DFT results

## MgNiO2 in R-3m, at 600 K
r²SCAN+U results
frequency below which heat is carried in 100 nm grains (50%): 178 cm-1
frequency below which heat is carried in 100 nm grains (90%): 392 cm-1

## Sr2HfS4 in Pbam, at 300 K
r²SCAN+rVV10 results
frequency below which heat is carried in 100 nm grains (50%): 68 cm-1
frequency below which heat is carried in 100 nm grains (90%): 155 cm-1

## Nb2O5 in P21/m, at 600 K
r²SCAN+rVV10 results
frequency below which heat is carried in 100 nm grains (50%): 99 cm-1
frequency below which heat is carried in 100 nm grains (90%): 615 cm-1

## Gd<sub>5</sub>V<sub>2</sub>O<sub>12</sub> in C2, #5, T/K = 600
r²SCAN+U results
frequency below which heat is carried in 100 nm grains (50%): 64 cm-1
frequency below which heat is carried in 100 nm grains (90%): 197 cm-1

## potassium zirconium phosphate in R-3c, #167, T/K = 300
r2SCAN results
frequency below which heat is carried in 100 nm grains (50%): 109 cm-1

## NaSmCoWO<sub>6</sub> in P2<sub>1</sub>, #4, T/K = 600
r²SCAN+U results
frequency below which heat is carried in 100 nm grains (50%): 57 cm-1
frequency below which heat is carried in 100 nm grains (90%): 227 cm-1

## MgCdZn<sub>2</sub>Te<sub>4</sub> in I-42m, #121, T/K = 300
r²SCAN+rVV10 results
frequency below which heat is carried in 100 nm grains (50%): 38 cm-1
frequency below which heat is carried in 100 nm grains (90%): 91 cm-1

## BiCoO(AsO<sub>4</sub>) in P-1, #2, T/K = 300
r²SCAN+U results
frequency below which heat is carried in 100 nm grains (50%): 49 cm-1
frequency below which heat is carried in 100 nm grains (90%): 188 cm-1

## Ca<sub>3</sub>Ni<sub>3</sub>PdO<sub>8</sub> in R-3m, #166, T/K = 600
r²SCAN+U results
frequency below which heat is carried in 100 nm grains (50%): 97 cm-1
frequency below which heat is carried in 100 nm grains (90%): 233 cm-1

## AlCrS<sub>3</sub> in Cmc2<sub>1</sub>, #36, T/K = 300
r²SCAN+rVV10 results
frequency below which heat is carried in 100 nm grains (50%): 106 cm-1
frequency below which heat is carried in 100 nm grains (90%): 187 cm-1

## magnesium sesquicarbide in C2/m, #12, T/K = 300
r2SCAN results
frequency below which heat is carried in 100 nm grains (50%): 175 cm-1
frequency below which heat is carried in 100 nm grains (90%): 324 cm-1

## Mn<sub>2</sub>FeGaO<sub>6</sub> in P1, #1, T/K = 300
r²SCAN+U results
frequency below which heat is carried in 100 nm grains (50%): 105 cm-1
frequency below which heat is carried in 100 nm grains (90%): 265 cm-1

## NiAlCrO<sub>4</sub> in P4<sub>1</sub>, #76, T/K = 300
r²SCAN+U results
frequency below which heat is carried in 100 nm grains (50%): 113 cm-1
frequency below which heat is carried in 100 nm grains (90%): 305 cm-1

## CuBSe<sub>2</sub> in C2/m, #12, T/K = 600
r2SCAN results
frequency below which heat is carried in 100 nm grains (50%): 72 cm-1

## BiSnSbO<sub>6</sub> in P-31c, #163, T/K = 600
r2SCAN results
frequency below which heat is carried in 100 nm grains (50%): 74 cm-1
frequency below which heat is carried in 100 nm grains (90%): 432 cm-1

## BaLa2Sc2O7 in P42/mnm, at 600 K
r2SCAN results
frequency below which heat is carried in 100 nm grains (50%): 55 cm-1
frequency below which heat is carried in 100 nm grains (90%): 329 cm-1

## La2B4O9 in P-1, at 300 K
r2SCAN results
frequency below which heat is carried in 100 nm grains (50%): 75 cm-1
frequency below which heat is carried in 100 nm grains (90%): 249 cm-1

## Cu2Al2Te3S in C2, at 300 K
r²SCAN+rVV10 results
frequency below which heat is carried in 100 nm grains (50%): 46 cm-1
frequency below which heat is carried in 100 nm grains (90%): 94 cm-1

## zinc hexafluorotitanate in R-3, #148, T/K = 300
r2SCAN results
frequency below which heat is carried in 100 nm grains (50%): 72 cm-1
frequency below which heat is carried in 100 nm grains (90%): 307 cm-1

## CoMn<sub>3</sub>O<sub>8</sub> in P6<sub>3</sub>mc, #186, T/K = 600
r²SCAN+U results
frequency below which heat is carried in 100 nm grains (50%): 118 cm-1
frequency below which heat is carried in 100 nm grains (90%): 263 cm-1

## Ca3Zr2SnN6 in C2/m, at 600 K
r2SCAN results
frequency below which heat is carried in 100 nm grains (50%): 109 cm-1
frequency below which heat is carried in 100 nm grains (90%): 302 cm-1

## langasite-type Sr<sub>3</sub>Al<sub>3</sub>TaSi<sub>2</sub>O<sub>14</sub>, T/K = 600
r2SCAN results
frequency below which heat is carried in 100 nm grains (50%): 72 cm-1
frequency below which heat is carried in 100 nm grains (90%): 477 cm-1

## niobium tetrabromide in C2/m, #12, T/K = 600
r²SCAN+rVV10 results
frequency below which heat is carried in 100 nm grains (50%): 39 cm-1
frequency below which heat is carried in 100 nm grains (90%): 145 cm-1

## Ba2AgAs in Fm-3m, at 300 K
r²SCAN+rVV10 results
frequency below which heat is carried in 100 nm grains (50%): 54 cm-1
frequency below which heat is carried in 100 nm grains (90%): 98 cm-1